crystal & symmetry & functional & energy above hull [meV/atom] & cohesive energy [eV/atom] & states at Fermi level [per eV per atom] & unenhanced Sommerfeld coefficient [mJ/(mol K²)] & density [g/cm³] \\
\hline
MgZr₆Zn₅ & Immm, No. 71 & r²SCAN & 28 & 3.85 & 0.22 & 6.1 & 6.60 \\
Sc₄PdGa₃ & P4/mmm, No. 123 & r²SCAN & 25 & 4.30 & 0.38 & 7.12 & 5.57 \\